First-principles data

CaMn(CO3)2 (No. 148), 300 K; r2SCAN+U; cubic anharmonic force as a percentage of the harmonic force at classical thermal displacements 13; percentage contribution of four-phonon processes to the scattering of heat-carrying phonons 19; percentage contribution of tunneling to thermal conductivity 9
WAl12 (No. 204), 600 K; r2SCAN meta-GGA; cubic anharmonic force as a percentage of the harmonic force at classical thermal displacements 25; percentage contribution of four-phonon processes to the scattering of heat-carrying phonons 10; percentage contribution of tunneling to thermal conductivity 18
BaScS2F (P4/mmm), at 600 K; r2SCAN meta-GGA; cubic anharmonic force as a percentage of the harmonic force at classical thermal displacements 25; percentage contribution of four-phonon processes to the scattering of heat-carrying phonons 15; percentage contribution of tunneling to thermal conductivity 14
Ca3IrO6 (No. 148), 300 K; r2SCAN meta-GGA; cubic anharmonic force as a percentage of the harmonic force at classical thermal displacements 16; percentage contribution of four-phonon processes to the scattering of heat-carrying phonons 3; percentage contribution of tunneling to thermal conductivity 5
GeSbTe3 (No. 148), 600 K; r2SCAN+rVV10; cubic anharmonic force as a percentage of the harmonic force at classical thermal displacements 27; percentage contribution of four-phonon processes to the scattering of heat-carrying phonons 13; percentage contribution of tunneling to thermal conductivity 16
monoclinic Y4Al2O9, 300 K; r2SCAN meta-GGA; cubic anharmonic force as a percentage of the harmonic force at classical thermal displacements 14; percentage contribution of four-phonon processes to the scattering of heat-carrying phonons 10; percentage contribution of tunneling to thermal conductivity 22
Sr3Se2S (P-3m1), at 600 K; r2SCAN+rVV10; cubic anharmonic force as a percentage of the harmonic force at classical thermal displacements 26; percentage contribution of four-phonon processes to the scattering of heat-carrying phonons 18; percentage contribution of tunneling to thermal conductivity 5
SrZrTeO6 (No. 163), 300 K; r2SCAN meta-GGA; cubic anharmonic force as a percentage of the harmonic force at classical thermal displacements 14; percentage contribution of four-phonon processes to the scattering of heat-carrying phonons 5; percentage contribution of tunneling to thermal conductivity 5
Na2VOF4 (No. 15), 300 K; r2SCAN+U; cubic anharmonic force as a percentage of the harmonic force at classical thermal displacements 19; percentage contribution of four-phonon processes to the scattering of heat-carrying phonons 24; percentage contribution of tunneling to thermal conductivity 45
Cu2MnGaSe4 (I-4), at 300 K; r2SCAN meta-GGA; cubic anharmonic force as a percentage of the harmonic force at classical thermal displacements 23; percentage contribution of four-phonon processes to the scattering of heat-carrying phonons 16; percentage contribution of tunneling to thermal conductivity 1
La2MoSiO8 (P21/c), at 300 K; r2SCAN meta-GGA; cubic anharmonic force as a percentage of the harmonic force at classical thermal displacements 14; percentage contribution of four-phonon processes to the scattering of heat-carrying phonons 9; percentage contribution of tunneling to thermal conductivity 33
Y3BiS6 (R-3), at 600 K; r2SCAN+rVV10; cubic anharmonic force as a percentage of the harmonic force at classical thermal displacements 26; percentage contribution of four-phonon processes to the scattering of heat-carrying phonons 10; percentage contribution of tunneling to thermal conductivity 21
Sr2ZnS3 (Pnma), at 600 K; r2SCAN meta-GGA; cubic anharmonic force as a percentage of the harmonic force at classical thermal displacements 29; percentage contribution of four-phonon processes to the scattering of heat-carrying phonons 13; percentage contribution of tunneling to thermal conductivity 23